{"compound": "PbAgEr", "space_group": "P-62m", "system": "negative charge carriers (e⁻)", "method": "HSE06", "highest power factor over relaxation time (300 K) [×10¹⁰ W/(m K² s)]": 0.84, "highest power factor over relaxation time (600 K) [×10¹⁰ W/(m K² s)]": 1.5, "highest power factor over relaxation time (900 K) [×10¹⁰ W/(m K² s)]": 3.1}
{"compound": "KNpS2O8", "space_group": "P-1", "method": "r2SCAN", "sizes of spin moments (with spin-orbit coupling, Np) [μB]": 3.43, "net spin moment (with spin-orbit coupling) [μB per formula unit]": 3.89}
{"compound": "SnRbAs", "space_group": "P3m1", "method": "PBEsol", "remark": "doubtful: two programs disagree under PBEsol", "lowest optical phonon at the zone centre (negative if imaginary) [cm⁻¹]": 66.54}
{"compound": "AlCu2BSe4", "space_group": "I-4", "method": "r2SCAN", "band gap's slope at 300 K (by thermal expansion) [meV/K]": -0.19, "band gap's zero point shift (by thermal expansion) [meV]": -41, "band gap's shift at 300 K (by thermal expansion) [meV]": -74}
{"compound": "Ta2NiP", "space_group": "P21/m", "method": "r2SCAN", "permittivity at 633 nm (ε1)": 5.7, "permittivity at 633 nm (ε2)": 23}
{"compound": "Cu4Nd3Ge4", "space_group": "Immm", "method": "PBEsol", "volume [Å³ per atom]": 18}
{"compound": "ZnPd3Sr2Sb4", "space_group": "P-4m2", "method": "r2SCAN", "interband ε2 (0.5 eV)": 73, "interband ε2 (0.75 eV)": 34, "interband ε2 (1 eV)": 22, "interband ε2 (1.25 eV)": 17, "interband ε2 (1.5 eV)": 10, "interband ε2 (2 eV)": 7.2}
{"compound": "VCdCl4", "space_group": "C2/m", "method": "r²SCAN+U+rVV10", "energy above hull [meV/atom]": 9, "density [g/cm³]": 3.64}
{"compound": "sodium peroxide (NaO)", "space_group": "P6_3/mmc", "system": "4.5 GPa", "method": "HSE06", "calculated band gap [eV]": 4.2}
{"compound": "MgInZr2", "space_group": "P4/mmm", "method": "PBEsol", "lowest optical phonon at the zone centre (negative if imaginary) [cm⁻¹]": 109.9, "resistivity from phonons at 300 K (in the basal plane) [μΩ cm]": 24.79, "resistivity from phonons at 300 K (along c) [μΩ cm]": 81.54, "electron-phonon coupling constant λ": 0.473, "electrons' mean free path at 300 K [nm]": 4.407}
{"compound": "ZrAu6Al", "space_group": "C2/m", "method": "r2SCAN", "mean Bader charge (Zr) [e]": 1.87, "mean Bader charge (Au) [e]": -0.59, "mean Bader charge (Al) [e]": 1.70}
{"compound": "HfTa5B4", "space_group": "P4/m", "method": "r2SCAN", "states at the Fermi level [per eV per atom]": 0.33}
{"compound": "K2PO2N", "space_group": "Cmcm", "method": "r2SCAN", "distance to the next valence band [eV]": 0.28}
{"compound": "AlBe2CuS4", "space_group": "I-4", "system": "temperature: 300, grain: 20", "method": "r2SCAN", "lattice thermal conductivity in its best direction at 300 K by the Boltzmann equation in r2SCAN [W/(m K)]": 15.63, "mean lattice thermal conductivity with one isotope of each element at 300 K by the Boltzmann equation in r2SCAN [W/(m K)]": 15.75, "share of the heat-carrying phonons' scattering that is by four-phonon collisions at 300 K by the Boltzmann equation in r2SCAN [%]": 7.6, "free path beyond which half of the heat is carried at 300 K by the Boltzmann equation in r2SCAN [nm]": 299.8, "lattice thermal conductivity along a at 300 K by the Boltzmann equation in r2SCAN [W/(m K)]": 15.59, "lattice thermal conductivity along b at 300 K by the Boltzmann equation in r2SCAN [W/(m K)]": 15.59}
{"compound": "Sn3Ba2", "space_group": "Cmce", "method": "r2SCAN", "interband ε2 (3 eV)": 11, "interband ε2 (5 eV)": 5.8}
{"compound": "BaCa(BO3)F", "space_group": "Cm", "method": "r2SCAN", "electron Frohlich coupling": 3.98, "electron polaron binding [meV]": 179, "electron polaron mass [m_e]": 1.4, "hole Frohlich coupling": 9.67, "mean longitudinal polar phonon [meV]": 43}